First-principles data

When RbYAg8 (space group C2/m) is calculated with PET-OMAD-S (machine-learned potential), the conventional cell volume (20 atoms) is 430.1 Å³. When K2SnNbO6 (space group Fm-3m) is calculated with MS0, the conventional cell volume (40 atoms) is 530.7 Å³. When ZrTiNbN3 (space group P312) is calculated with PET-OMat-S (machine-learned potential), the conventional cell volume is 135.2 Å³ and the number of atoms in the cell is 12. We ran LDA on InAlTe3 (space group Cmc21) and found that its conventional cell volume (20 atoms) is 608.9 Å³.